DFT-HSE06 run on Ba5P2O2 in Ima2, orthorhombic finished: computed direct band gap = 1.94 eV, computed band gap with SOC = 1.86 eV
DFT-HSE06 run on ScCrO4 in C2221 finished: computed direct band gap = 1.91 eV
DFT-HSE06 run on In2CrBr4 in I4/mmm, tetragonal finished: computed direct band gap = 1.23 eV
DFT-HSE06 run on MgPaPuO6 in P-31c, trigonal finished: computed direct band gap = 2.77 eV
DFT-HSE06 run on uranyl metavanadate (UV2O8) in Pnma, orthorhombic finished: computed direct band gap = 3.92 eV, computed band gap with SOC = 3.83 eV, computed spin-orbit-corrected direct band-gap energy = 3.83 eV
DFT-HSE06 run on barium hexagallate (BaGa12O19) in P63mc, hexagonal finished: computed direct band gap = 4.14 eV, mass density = 6.31 g/cc, formation energy ΔE_cp relative to the most competing phases = 11 meV per atom
DFT-HSE06 run on AgGeSbO5 in Pna21, orthorhombic finished: computed direct band gap = 2.84 eV
DFT-HSE06 run on Pr2MgIrO6 in P21/c (remark: 4f levels left out) finished: computed direct band gap = 1.42 eV
DFT-HSE06 run on CdTe2 in Pa-3 finished: computed direct band gap = 1.29 eV
HSE06+D3 run on zinc-blende cuprous bromide finished: computed direct band gap = 2.22 eV, computed band gap with SOC = 2.16 eV, mass density = 5.36 g/cc, formation energy ΔE_cp relative to the most competing phases = -85 meV per atom; vs measured: band gap = 2.94 eV (298 K), band gap = 3.08 eV (γ, cubic, direct, at low temperature), density = 5 g/cm³
DFT-HSE06 run on Rb2BaTa2O7 in I4/mmm, tetragonal finished: computed direct band gap = 3.94 eV, computed band gap with SOC = 3.58 eV, computed spin-orbit-corrected direct band-gap energy = 3.87 eV
DFT-HSE06 run on Rb2CuPd2S4 in Fmmm, orthorhombic finished: computed direct band gap = 1.55 eV
r2SCAN+U run on NiFe3Sn2(PO4)6 in R3, rhombohedral finished: computed direct band gap = 0.61 eV, computed band gap with SOC = 0.59 eV
r2SCAN+U run on Ca2NpMoO6 in P21/c, monoclinic finished: computed direct band gap = 1.03 eV, computed band gap with SOC = 0.93 eV
DFT-HSE06 run on RbAg2CuSe2 in Pnnm, orthorhombic finished: computed direct band gap = 1.55 eV, computed band gap with SOC = 1.34 eV
DFT-HSE06 run on Sc2SnO5 in C2/c finished: computed direct band gap = 5.12 eV, mass density = 4.51 g/cc, formation energy ΔE_cp relative to the most competing phases = 26 meV per atom
DFT-HSE06 run on Na4HfSe4 in P42/nmc finished: computed direct band gap = 3.22 eV
DFT-HSE06 run on CdPaTaO6 in P-31c finished: computed direct band gap = 4.86 eV, computed band gap with SOC = 4.74 eV, computed spin-orbit-corrected direct band-gap energy = 4.74 eV
DFT-HSE06 run on CsCuCrF6 in Imma, orthorhombic finished: computed direct band gap = 4.06 eV
DFT-HSE06 run on Rb2NaUSe4 in P2/m finished: computed direct band gap = 1.79 eV
r2SCAN+rVV10 run on RbK2CaI5 in Immm, orthorhombic finished: computed direct band gap = 3.83 eV, computed band gap with SOC = 3.66 eV
DFT-HSE06 run on pyrochlore lanthanum stannate finished: computed direct band gap = 4.40 eV, computed band gap with SOC = 4.39 eV, computed spin-orbit-corrected direct band-gap energy = 4.39 eV; vs measured: band gap = 4.5 eV (pyrochlore), band gap = 4.3 eV (pyrochlore)
DFT-HSE06 run on MgSc4S7 in Cm, monoclinic finished: computed direct band gap = 1.89 eV
DFT-HSE06 run on Rb2Sr2IrO6 in C2/m finished: computed direct band gap = 2.38 eV
DFT-HSE06 run on RbBa2USe5 in Immm, orthorhombic finished: computed direct band gap = 1.60 eV
DFT-HSE06 run on MgH4C4O6 in C2/c finished: computed direct band gap = 6.06 eV, computed band gap with SOC = 6.04 eV
DFT-HSE06 run on PaNI in R-3m, rhombohedral finished: computed direct band gap = 0.75 eV
DFT-HSE06 run on BaRhH3 in C2221 finished: computed direct band gap = 1.45 eV, computed band gap with SOC = 1.41 eV
DFT-HSE06 run on SrLaTiTaO4N2 in P1 finished: computed direct band gap = 2.38 eV
DFT-HSE06 run on Cd2SbN3 in Cmc21, orthorhombic finished: computed direct band gap = 0.90 eV, computed band gap with SOC = 0.90 eV
DFT-HSE06 run on CaEu2UO6 in P21/c, monoclinic finished: computed direct band gap = 0.14 eV
r2SCAN+rVV10 run on Rb6OTe2 in P-3m1, trigonal finished: computed direct band gap = 1.83 eV, computed band gap with SOC = 1.77 eV